## monoclinic Ge₃Te₄ [C2/m, no. 12]
r2SCAN results
unit cell volume (14 atoms): 395.7 Å³

## normal spinel magnesium gallium oxide
GFN1-xTB (tight binding) results
unit cell volume (Z = 8): 617.5 Å³
volume per atom: 11.03 Å³

## cubic zirconium(II) bromide [Fm3̄m, no. 225]
PBE results
unit cell volume: 303.4 Å³
number of atoms in the cell: 12

## Y5AsSb4 [I4/mmm]
MACE-MPA-0 (machine-learned potential) results
unit-cell volume: 581.0 Å³
number of formula units Z: 2

## Mo2Nb2CN3 [P3m1]
PBE results
volume of the conventional unit cell: 85.30 Å³
number of atoms in the cell: 8

## cubic zirconium monophosphide [Fm3̄m, no. 225]
rSCAN results
unit cell volume: 147.4 Å³
number of formula units Z: 4
volume per atom: 18.42 Å³

## orthorhombic HfZrTi₂NbN₅ [Imm2, no. 44]
r2SCAN results
volume of the conventional unit cell (Z = 2): 215.0 Å³
volume per atom: 10.75 Å³

## monoclinic Zn₁₆Hf₇ZrO₃₂ [C2/m, no. 12]
r²SCANh results
unit cell volume: 1421 Å³
number of atoms in the cell: 112

## rocksalt sodium bromide [Fm3̄m, no. 225]
PBEsol results
cell volume V: 208.6 Å³
number of atoms in the cell: 8

## trigonal NbRuMo [P3m1, no. 156]
PBEsol results
unit cell volume: 46.08 Å³
number of formula units Z: 1

## A15 vanadium-gallium [Pm3̄n, no. 223]
r²SCAN+D4 results
unit cell volume (8 atoms): 110.6 Å³
volume per atom: 13.83 Å³

## ZnNH [Pca21]
rev-vdW-DF2 results
unit cell volume: 131.6 Å³
number of atoms in the cell: 12